{"compound": "Y2Ru2Zn3", "space_group": "C2/m, #12", "method": "r2SCAN", "second-order elastic constant C46 [GPa]": 8.9}
{"compound": "BaGa2Te4", "space_group": "Cccm, #66", "method": "r²SCAN+rVV10", "second-order elastic constant C11 [GPa]": 61.4, "second-order elastic constant C12 [GPa]": 15.1, "second-order elastic constant C13 [GPa]": 13.6, "second-order elastic constant C22 [GPa]": 44.2, "second-order elastic constant C23 [GPa]": 13.1, "second-order elastic constant C33 [GPa]": 42.5}